DFT results

We ran DFT-r2SCAN on Mg₂Pd₅Pt₄ [P1̄] and found that its field gradient Vzz (Mg) is -0.69 ×10²¹ V/m², its field gradient's asymmetry (Mg) is 0.62, its quadrupole coupling size (Mg) is 3.32 MHz and its highest NQR line (Mg) is 0.935 MHz.

We ran DFT-r2SCAN on YCo4In [F-43m] and found that its field gradient Vzz (Y) is 0.00 ×10²¹ V/m², its field gradient Vzz (Co) is -2.01 ×10²¹ V/m², its field gradient's asymmetry (Co) is 0.00, its quadrupole coupling size (Co) is 20.4 MHz, its highest NQR line (Co) is 4.37 MHz and its field gradient Vzz (In) is 0.00 ×10²¹ V/m².

We ran DFT-r2SCAN on IrGe [P6₃/mmc] and found that its field gradient Vzz (Ge) is 2.57 ×10²¹ V/m², its field gradient's asymmetry (Ge) is 0.00, its quadrupole coupling size (Ge) is 12.2 MHz and its highest NQR line (Ge) is 2.03 MHz.

When SrLa₂MgRh [P4/mmm] is calculated with DFT-r2SCAN, the field gradient Vzz (Rh) is -23.0 ×10²¹ V/m² and the field gradient's asymmetry (Rh) is 0.00.